TlSi2O4 [No. 166] by r2SCAN meta-GGA → net magnetic moment 0.00 μB per formula unit